r2SCAN+U gives Na₃GaCr₂O₆ (C2/m) an avg. Bader vol. (Na) of 7.5 Å^3, an avg. Bader vol. (Ga) of 7.1 Å^3, an avg. Bader vol. (Cr) of 7.8 Å^3 and an avg. Bader vol. (O) of 12.8 Å^3.
r2SCAN+rVV10 gives La₅BiSb₄ (Immm) an avg. Bader vol. (La) of 24.6 Å^3, an avg. Bader vol. (Bi) of 46.4 Å^3 and an avg. Bader vol. (Sb) of 45.4 Å^3.
r2SCAN predicts that YCo₃P₂ (Pmmn) has an avg. Bader vol. (Y) of 13.2 Å^3, an avg. Bader vol. (Co) of 11.3 Å^3 and an avg. Bader vol. (P) of 15.2 Å^3.
r2SCAN+rVV10 gives LiCaUS4 (Imma) an avg. Bader vol. (Li) of 4.2 Å^3, an avg. Bader vol. (Ca) of 13.1 Å^3, an avg. Bader vol. (U) of 18.5 Å^3 and an avg. Bader vol. (S) of 34.4 Å^3.
r2SCAN predicts that Ca₂Cu₃ZnGa₄ (P-4m2) has an avg. Bader vol. (Ca) of 13.9 Å^3, an avg. Bader vol. (Cu) of 18.0 Å^3, an avg. Bader vol. (Zn) of 17.3 Å^3 and an avg. Bader vol. (Ga) of 19.4 Å^3.
r2SCAN gives RbGdBeF₆ (P2₁/m) an avg. Bader vol. (Rb) of 24.5 Å^3, an avg. Bader vol. (Gd) of 13.6 Å^3, an avg. Bader vol. (Be) of 1.3 Å^3 and an avg. Bader vol. (F) of 14.6 Å^3.
r2SCAN+rVV10 predicts that RhSbS₄ (C2/m) has an avg. Bader vol. (Rh) of 13.8 Å^3, an avg. Bader vol. (Sb) of 15.2 Å^3 and an avg. Bader vol. (S) of 23.9 Å^3.
r2SCAN predicts that Sc₄In₃Ga (P4/mmm) has an avg. Bader vol. (Sc) of 13.5 Å^3, an avg. Bader vol. (In) of 30.2 Å^3 and an avg. Bader vol. (Ga) of 26.4 Å^3.